[SCAN] BaSc2Mg [Fm-3m]: cell volume = 464.9 Å³, number of formula units Z = 4, volume per atom = 29.06 Å³
[r²SCAN] ZrV₂N₃ [P4/mmm]: volume of the conventional unit cell (Z = 2) = 124.0 Å³
[DFT-LDA] famatinite-type Cu₃AsSe₄: unit cell volume (16 atoms) = 326.6 Å³
[GGA-PBEsol] BaMgAsH [P4/nmm]: volume of the conventional unit cell (Z = 2) = 177.9 Å³
[B3LYP] AuGa2 [Fm-3m]: cell volume V (Z = 4) = 252.2 Å³, volume per atom = 21.02 Å³
[GGA-PBEsol] CaMg3C6 [Pm]: unit cell volume = 135.0 Å³, number of formula units Z = 1
[r²SCAN] infinite-layer LaNiO₂: volume of the unit cell = 52.52 Å³, number of atoms in the cell = 4
[HSE] CdSiN₂ [Pmc2₁]: conventional cell volume = 94.40 Å³, number of atoms in the cell = 8